DFT results

r2SCAN meta-GGA run on K3TcO3 (#63) finished: antiferromagnetic-to-paramagnetic transition temperature = 7.8 K, TMF = 11 K, Curie–Weiss temperature = -16 K, magnon energy bandwidth = 3.1 meV, highest magnon speed = 1.7 km s⁻¹, lowest magnon propagation speed = 1.1 km s⁻¹
r2SCAN meta-GGA run on ScNbO4 (#12) finished: elastic constant C11 = 258 GPa, elastic constant C12 = 128 GPa, elastic constant C13 = 101 GPa, elastic constant C22 = 324 GPa, elastic constant C23 = 81.5 GPa, elastic constant C33 = 299 GPa
r2SCAN meta-GGA run on Mg2AgSn (P4/mmm) finished: interband imaginary permittivity ε″ at 3 eV = 14, interband imaginary permittivity ε″ at 5 eV = 2.9
r2SCAN+rVV10 run on NiVTe (P-3m1) finished: volume per atom = 18.6 Å3/atom